First-principles data

With r²SCAN, we obtain for Li2Cu8Mg2As4S13 [I222] a magnetic moment per formula unit of 0.00 μB.
Calculations on KHf2Te6 (potassium hafnium telluride) [Amm2, no. 38] with r2SCAN+rVV10 yield a magnetic moment per formula unit of 0.00 μB.